Calculated properties

Q: What does r2SCAN+rVV10 give for Ba2PdAg3Sb4 in P-4m2?
A: The Im ε_inter at ħω = 3 eV is 12 and the Im ε_inter at ħω = 5 eV is 7.2.

Q: What does DFT (PBEsol) give for Co5CuAl4 in P4/mmm?
A: The atomic volume is 11 Å³/atom.

Q: What does r2SCAN meta-GGA give for Ca2CuNSe in P4/mmm?
A: The formation energy relative to the convex hull is 83 meV/atom, the cohesive energy per atom is 4.32 eV/atom and the theoretical density is 4.30 g/cc.

Q: What does r2SCAN with HSE06 band edges give for a K vacancy (VK) in KNb₃O₈ (potassium triniobate) in Cmcm, #63 (remark: further charges may be stable)?
A: The E_ZPL (electron capture, initial charge 0) is 3.19 eV, the lattice reorganization energy λ (e⁻ capture, initial q = 0) is 1.19 eV, the mean energy of the phonons coupled to electron capture by a center of charge 0 is 59 meV, the lower limit on the Huang–Rhys factor for electron capture by a center of charge 0 is 20.3, the classical barrier height Eb for radiationless electron capture at defect charge 0 is 0.84 eV and the vertical emission energy for radiative electron capture by the 0 state is 2.00 eV.

Task: estimate the r2SCAN+rVV10 result for HgC₂NH₂I₂ in P-1, #2.
Answer: electron effective mass m* 1.60 m_e

Q: What does DFT (PBEsol) give for Sr2NiCuSb2 in P-6m2 (+2.4% biaxial strain in the (0001) plane)?
A: The mean density of states in a window of roughly ±0.2 eV centred on EF is 0.715 states/eV per atom, the energy difference ΔE with respect to the unstrained lattice is 13.49 meV/atom and the ⟨σ∥⟩ (tension positive) is 3.403 GPa.

Task: estimate the HSE06 hybrid DFT result for Zr₂CeNa₃S₆ in C2/m, #12.
Answer: calculated band gap 0.0 eV

Q: What does r2SCAN+rVV10 give for gallium(III) selenide (010) with a barium oxide (100) overlayer?
A: The ideal work of separation is 0.810 J/m², the shortest film–substrate distance is 1.81 Å and the interface dipole Δ is -2.50 eV.